First-principles data

crystal; symmetry; case; functional; ⟨δ⟩ relative to Ir metal [mm/s]
TiTa2Ir3; Cmmm; 193Ir Mössbauer spectrum; DFT (r2SCAN); 1.04
monoclinic MgNb2Ir3Sb3; Cc; 193Ir Mössbauer parameters; DFT (r2SCAN); 0.41